Calculated properties

CuSrGe$_3$ (Fmm2, no. 42) by MACE-MPA-0 (machine-learned potential) => cell volume (Z = 4) 415.3 Å³
NpAuLiTe$_3$ (Cmcm, no. 63) by r2SCAN+rVV10 => cell volume (24 atoms) 692.6 Å³, volume per atom 28.86 Å³
rutile SnO$_2$ (P4$_2$/mnm, no. 136) by HSE06 => cell volume (Z = 2) 72.12 Å³
Cu(BF4)F2 (C2/m) by r2SCAN+rVV10 => cell volume (Z = 4) 360.3 Å³
RuLa$_4$Si (C2/c, no. 15) by r2SCAN => cell volume (24 atoms) 705.6 Å³
Al$_3$AgZr$_3$Si$_2$ (P$\bar{6}$2m, no. 189) by vdW-DF3-opt1 => cell volume (9 atoms) 155.6 Å³
SnS$_2$ (Fd$\bar{3}$m, no. 227) by PET-OMAD-S+D3(BJ) (machine-learned potential) => cell volume 1042 Å³, number of formula units Z 16, volume per atom 21.71 Å³
HfO2 (Pca21) by MACE-MPA-0 (machine-learned potential) => cell volume 134.9 Å³, number of atoms in the cell 12